Computed values

YbPtIn [Pnma, No. 62] | r²SCAN | unit cell volume: 261.1 Å³ | number of formula units Z: 4 | volume per atom: 21.76 Å³
Be2AlGe2N5 [P21] | r²SCAN | unit cell volume (Z = 4): 378.0 Å³ | volume per atom: 9.450 Å³
bismuth iron oxide [P4mm, No. 99] | GGA-PBEsol (remark: not the ground state) | unit cell volume (Z = 1): 65.47 Å³
Co2Ru [Cmcm, No. 63] | r²SCAN | unit cell volume (12 atoms): 139.6 Å³ | volume per atom: 11.63 Å³
Fe3VO6 [C2/m] | r2SCAN+U | unit cell volume: 875.2 Å³ | number of atoms in the cell: 80
Tl3Zn2F7 [I4/mmm, No. 139] | r²SCAN | unit cell volume: 375.1 Å³ | number of atoms in the cell: 24
MgPdCd2 [I4/mmm, No. 139] | r²SCAN | unit cell volume: 144.0 Å³ | number of formula units Z: 2 | volume per atom: 18.00 Å³
SnTiO3 [P2_1/m, No. 11] | r2SCAN+rVV10 | unit cell volume (Z = 2): 140.4 Å³ | volume per atom: 14.04 Å³
strontium tin oxide [Imma, No. 74] | rigid-ion Morse (force field) | unit cell volume (20 atoms): 267.6 Å³
alpha-BaZrP2O8 [C2/m] | MACE-MPA-0+D3(BJ) (machine-learned potential) | unit cell volume: 366.2 Å³ | number of formula units Z: 2 | volume per atom: 15.26 Å³
Mg2SnGeN4 [Pc, No. 7] | PET-OMAD-S+D3(BJ) (machine-learned potential) | unit cell volume (16 atoms): 201.2 Å³
zirconium(IV) carbide [P6/mmm, No. 191] | SevenNet-0 (machine-learned potential) | unit cell volume (6 atoms): 79.50 Å³
CaZrSiGeO7 [P1, No. 1] | DFT-LDA | unit cell volume (11 atoms): 138.5 Å³ | volume per atom: 12.59 Å³
SrSi4O9 [C2] | r2SCAN+rVV10 | unit cell volume: 303.9 Å³ | number of formula units Z: 2
silver(I) orthoborate [R32, No. 155] | r²SCAN | unit cell volume (hexagonal axes, 21 atoms): 280.0 Å³ | volume per atom: 13.34 Å³
Hf2Zn [I4/mmm] | PET-MAD-S 1.6 (machine-learned potential) | unit cell volume (6 atoms): 116.5 Å³ | volume per atom: 19.42 Å³